First-principles data

Compound, Symmetry, Case, Functional, Remark, Magnetic moment per atom [μ_B/atom]
HfN4W2, Pbcn, -, DFT-r2SCAN, -, 0.00
Ag2CrF6, P-1, -, r2SCAN+U, -, 0.22
TlCdAsSe3, Pmn21, -, r2SCAN+rVV10, -, 0.00
RbK2TbV2O8, P-3m1, -, r2SCAN+rVV10, 4f moments left out, 0.00
Cu3Ni2Rh, P2_1/m, -, DFT-r2SCAN, -, 0.30
CeO8Ta2V, C2/m, -, r2SCAN+U, -, 0.25
Cs5NpO5, C2/m, -, r2SCAN+U, -, 0.00
O6Pb2SbY, Fm-3m, -, DFT-r2SCAN, -, 0.00
FeP4Si2, Cm, -, r2SCAN+rVV10, -, 0.00
CoNdSi3, I4mm, -, DFT-r2SCAN, -, 0.67
Pb4MnSe2Te3, I4mm, +1.2% biaxial strain in the (001) plane, DFT-HSE06, not the ground state, 0.50
Fe4P12Pa, Im-3, -, DFT-r2SCAN, -, 0.06
Ni2CoPb, F-43m, -, MGGAC, -, 0.55
paramontroseite O2V, -, "biaxially strained by +2% in the (001) plane, cell otherwise fixed", optPBE-vdW, -, 0.33
BaCrO4Rb, Pnma, -, r2SCAN+U, -, 0.14
AlCaNaO6Te, R3, -, DFT-HSE06, -, 0.00
ErO2Pd, R-3m, -, mBEEF, -, 0.78
In2MgTi, P4/mmm, -, DFT-PBEsol, -, 0.00
Al3FeZr2, P6_3/mmc, -, DFT-r2SCAN, -, 0.00
FeMgO5P, Cc, -, r2SCAN+U, -, 0.00
CrPO4·H2O, C2/c, -, r2SCAN+U, -, 0.33
AlGe3Pd4, Cm, -, DFT-r2SCAN, -, 0.00
Bi2CaMg4Sn, R-3m, -, DFT-HSE06, -, 0.00
Fe4O9W2, C2, -, r2SCAN+U, the magnetic order is undecided, 0.00